With PBEsol+DMFT, we obtain for AlMn₂MoB₄ (Pmmm, #47) an electronic heat capacity coefficient γ of 54.656 mJ/(mol K²).
With PBEsol+DMFT, we obtain for ordered TiBr₂.₅Cl₀.₅ (Amm2, #38) an electronic heat capacity coefficient γ of 17.088 mJ/(mol K²).
Calculations on Mo₂YB₆ (P6/mmm, #191) with PBEsol+DMFT yield an electronic heat capacity coefficient γ of 12.960 mJ/(mol K²).
Calculations on NiPtCoSi₃ (Pmm2, #25) (-3.6% uniaxial strain along [100]) with PBEsol+DMFT yield an electronic heat capacity coefficient γ of 8.760 mJ/(mol K²).
With PBEsol+DMFT, we obtain for Mn₂B₂Sn (Cmmm, #65) an electronic heat capacity coefficient γ of 18.190 mJ/(mol K²).
With PBEsol+DMFT, we obtain for AlW₅Ti₆ (Immm, #71) (-3% uniaxial strain along [100]) an electronic heat capacity coefficient γ of 39.59 mJ/(mol K²).
With PBEsol+DMFT, we obtain for Pd8GaTe2 (P-1) an electronic heat capacity coefficient γ of 8.70 mJ/(mol K²).
Calculations on CoFe₃Nb₂ (P6₃/mmc, #194) (at 12 GPa) with PBEsol+DMFT yield an electronic heat capacity coefficient γ of 26.502 mJ/(mol K²).
Calculations on VZrC (Cmmm, #65) with PBEsol+DMFT yield an electronic heat capacity coefficient γ of 5.502 mJ/(mol K²).
With PBEsol+DMFT, we obtain for NiCo₁₀Fe (Pmm2, #25) (at 20 GPa) an electronic heat capacity coefficient γ of 129.6 mJ/(mol K²).
With PBEsol+DMFT, we obtain for Al₃ZnRu₂ (Cmmm, #65) an electronic heat capacity coefficient γ of 5.670 mJ/(mol K²).
With PBEsol+DMFT, we obtain for Ag₅Nb (P4/mmm, #123) an electronic heat capacity coefficient γ of 7.992 mJ/(mol K²).
With PBEsol+DMFT, we obtain for Al₅Cr₂V₂ (Immm, #71) an electronic heat capacity coefficient γ of 52.398 mJ/(mol K²).
Calculations on Ag₂NiPd₉ (P4/mmm, #123) with PBEsol+DMFT yield an electronic heat capacity coefficient γ of 37.45 mJ/(mol K²).
Calculations on Si₂MoVN₄ (P3m1, #156) with PBEsol+DMFT yield an electronic heat capacity coefficient γ of 8.472 mJ/(mol K²).
Calculations on VNb₃Se₈ (Imm2, #44) with PBEsol+DMFT yield an electronic heat capacity coefficient γ of 52.19 mJ/(mol K²).
With PBEsol+DMFT, we obtain for Mo₂TiVTe₈ (Pmm2, #25) an electronic heat capacity coefficient γ of 26.20 mJ/(mol K²).
Experiment gives unstrained Ni0.3333TiS2 (alloy) a Sommerfeld coefficient of 10 mJ/(mol K²). With PBEsol+DMFT, we obtain for Ti3NiS6 (R-3) (+3% uniaxial strain along [1-100]) an electronic heat capacity coefficient γ of 13.03 mJ/(mol K²).
With PBEsol+DMFT, we obtain for V3Mn4Si (R-3m) (+1% uniaxial strain along [1-100]) an electronic heat capacity coefficient γ of 28.040 mJ/(mol K²).
With PBEsol+DMFT, we obtain for In₂CoCa (Cmcm, #63) an electronic heat capacity coefficient γ of 11.956 mJ/(mol K²).
Calculations on MnMoAs (P4̄3m, #215) with PBEsol+DMFT yield an electronic heat capacity coefficient γ of 2.298 mJ/(mol K²).
With PBEsol+DMFT, we obtain for AuVHf₂ (P4/mmm, #123) an electronic heat capacity coefficient γ of 16.232 mJ/(mol K²).
With PBEsol+DMFT, we obtain for CuLaN₃ (R3̄m, #166) an electronic heat capacity coefficient γ of 7.270 mJ/(mol K²).
Calculations on VNi (Pm-3m) with PBEsol+DMFT yield an electronic heat capacity coefficient γ of 18.452 mJ/(mol K²).
Calculations on V₂HfC₂ (Immm, #71) with PBEsol+DMFT yield an electronic heat capacity coefficient γ of 4.285 mJ/(mol K²).
Calculations on Ni3Au3Ag2 (Fmm2) with PBEsol+DMFT yield an electronic heat capacity coefficient γ of 35.368 mJ/(mol K²).
Calculations on titanium monoselenide (TiSe) (Pnma, #62) with PBEsol+DMFT yield an electronic heat capacity coefficient γ of 3.198 mJ/(mol K²).
Calculations on Ni₆TaAs (P4/mmm, #123) with PBEsol+DMFT yield an electronic heat capacity coefficient γ of 21.352 mJ/(mol K²).
Calculations on the (100) surface of Au₂PdTi (Pmmn, #59) (7.0 Å film) with PBEsol+DMFT yield an electronic heat capacity coefficient γ of 11.288 mJ/(mol K²).
Calculations on Co2Ga2Ge (P-3m1) with PBEsol+DMFT yield an electronic heat capacity coefficient γ of 9.795 mJ/(mol K²).
Calculations on Mg₃AuRh₄ (P4/mmm, #123) with PBEsol+DMFT yield an electronic heat capacity coefficient γ of 28.456 mJ/(mol K²).
Calculations on Al₃PtRu₂ (P4/mmm, #123) (at 10 GPa) with PBEsol+DMFT yield an electronic heat capacity coefficient γ of 5.208 mJ/(mol K²).